* AlGaAs2(001)–Sr5Si3 interface: r²SCAN interface energy E_int -0.92 J m⁻²
* β-Ga2O3(100)–tin interface: r²SCAN interface energy E_int 1.03 J m⁻²